DFT results

[DFT (r2SCAN)] YInTeO6 (P-31c): unit cell volume = 237.1 Å³, number of formula units Z = 2
[MACE-MPA-0 (machine-learned potential)] Cu2Pt2Co (R-3m): cell volume (hexagonal axes, 15 atoms) = 204.9 Å³
[DFT (PBE)] In3PSb2 (P3m1): volume of the unit cell (Z = 1) = 200.8 Å³
[DFT-LDA] AlCoNbLi (F-43m): cell volume V (16 atoms) = 199.6 Å³